r2SCAN+rVV10 gives Ga4SnSb2Te (I-42m) a unit cell volume (Z = 2) of 463.0 Å³. rev-vdW-DF2 gives Mo2Te3 (C2/m) a unit cell volume of 496.4 Å³, a number of atoms in the cell of 20 and a volume per atom of 24.82 Å³. MACE-MPA-0 (machine-learned potential) predicts that SiSn (P3m1) has a unit cell volume of 219.9 Å³ and a number of formula units Z of 4. DFT (r2SCAN) gives zinc pyroarsenate (C2/m) a unit cell volume of 261.8 Å³ and a number of formula units Z of 2. PET-OMat-S (machine-learned potential) gives Sr2InPO6 (Fm-3m) a unit cell volume (40 atoms) of 472.9 Å³. r2SCAN+rVV10 gives AgMg2GaS4 (Pmn21) a unit cell volume of 351.0 Å³ and a number of atoms in the cell of 16. MS-PBEl gives Sr3CaS3O (Amm2) a unit cell volume (Z = 2) of 410.6 Å³ and a volume per atom of 25.67 Å³. DFT (PBE) gives rutile niobium dioxide (P42/mnm) a unit cell volume (Z = 2) of 71.78 Å³. PET-OMat-S (machine-learned potential) predicts that MgCdZn2O4 (Cmmm) has a unit cell volume of 175.0 Å³ and a number of formula units Z of 2. DFT (r2SCAN) gives Ni3Mo5N8 (P63/mmc) a unit cell volume (32 atoms) of 309.4 Å³ and a volume per atom of 9.670 Å³. PET-OMat-S (machine-learned potential) gives ZnLaScCd (F-43m) a unit cell volume of 401.2 Å³ and a number of formula units Z of 4. r2SCAN+rVV10 predicts that Sr2GaH7 (P42/m) has a unit cell volume (Z = 2) of 258.8 Å³ and a volume per atom of 12.94 Å³. vdW-DF-C09 predicts that LiScAs2O7 (C2) has a unit cell volume of 275.0 Å³ and a number of atoms in the cell of 22. SevenNet-0 (machine-learned potential) gives Ni3PO7 (R3m) (remark: not the ground state; doubtful: it relaxed to a cell whose proportions differ from the given one's by over 8%) a unit cell volume (hexagonal axes) of 373.0 Å³ and a number of atoms in the cell of 33. DFT (PBE) gives Ho3V4RhB2 (P4/mbm) a unit cell volume (Z = 2) of 339.2 Å³. DFT (r2SCAN) predicts that LiSnSbS4 (Imma) has a unit cell volume (Z = 4) of 653.0 Å³. DFT (PBEsol) gives Sc5RhZn4 (P4/mmm) a unit cell volume of 175.3 Å³ and a number of formula units Z of 1. DFT (PBE) predicts that beta-sodium bisulfate has a unit cell volume (Z = 4) of 349.8 Å³. rMS-RPBEl gives MgCa2F6 (P-31m) a unit cell volume of 130.0 Å³ and a number of formula units Z of 1. rev-vdW-DF2 predicts that YAlO3 (Pnma) has a unit cell volume (20 atoms) of 205.6 Å³. PET-OMat-S (machine-learned potential) predicts that Ge3Si6C (Cm) has a unit cell volume of 382.7 Å³, a number of formula units Z of 2 and a volume per atom of 19.13 Å³. DFT-LDA predicts that AgCdHgGaTe4 (I-4) has a unit cell volume (16 atoms) of 504.0 Å³ and a volume per atom of 31.50 Å³. PET-MAD (a learned potential that was trained on r2SCAN), at its own relaxed structure and not DFT's predicts that lithium perchlorate (Pnma) has a unit cell volume (24 atoms) of 280.8 Å³ and a volume per atom of 11.70 Å³. DFT (PBEsol) predicts that Ir2SbAsS2 (P21) has a unit cell volume of 205.7 Å³, a number of atoms in the cell of 12 and a volume per atom of 17.14 Å³.